Calculated properties

Crystal  Space group  Functional  Remark  Result
tetragonal HfTiAg  I4mm  DFT (PBEsol)  -  conventional cell volume 109.2 Å³; number of formula units Z 2; volume per atom 18.20 Å³
cubic ZrTaCo4  F-43m  EAM (force field)  -  conventional cell volume 322.8 Å³; number of formula units Z 4
tetragonal Ca3Zn2V3O12  I41/acd  r2SCAN+U  -  conventional cell volume (Z = 8) 1925 Å³; volume per atom 12.03 Å³
monoclinic In2Zr5Te8  C2/m  r2SCAN+rVV10  -  conventional cell volume (Z = 2) 865.2 Å³
Pd9InSn2  P-3m1  hybrid DFT (HSE06)  -  conventional cell volume 191.9 Å³; number of formula units Z 1; volume per atom 15.99 Å³
rhombohedral Ta3Nb3CP5  R32  PET-OMat-S (machine-learned potential)  -  conventional cell volume (hexagonal axes) 668.3 Å³; number of atoms in the cell 36
orthorhombic Zn2NI  Pnma  r2SCAN+rVV10  -  conventional cell volume (16 atoms) 312.0 Å³
tetragonal CdBeSe2  P-4m2  DFT (r2SCAN)  -  conventional cell volume 89.88 Å³; number of formula units Z 1
rhombohedral La6Ni6P16S  R3m  DFT (r2SCAN)  -  conventional cell volume (hexagonal axes, Z = 3) 1590 Å³
rhombohedral copper(I) oxide  R-3m  PET-OMat-S (machine-learned potential)  doubtful: it relaxed to a cell whose proportions differ from the given one's by over 8%  conventional cell volume (hexagonal axes) 405.4 Å³; number of formula units Z 6
hexagonal MgTiB4  P6/mmm  DFT (LDA)  -  conventional cell volume (6 atoms) 52.55 Å³
hexagonal HgZn2Te3  P63mc  MACE-MPA-0 (machine-learned potential)  -  conventional cell volume (Z = 2) 385.2 Å³